r2SCAN meta-GGA predicts that InZn$_2$PdSr in Imm2 has a K$_0$ of 61 GPa.

r²SCAN+rVV10 gives SmRbS$_2$ in R$\bar{3}$m a K$_0$ of 47 GPa.

r2SCAN meta-GGA predicts that Rh$_3$TiHf$_2$ in Immm has a K$_0$ of 193 GPa.

r2SCAN meta-GGA predicts that InAl3Sb4 in P-43m has a K$_0$ of 53 GPa.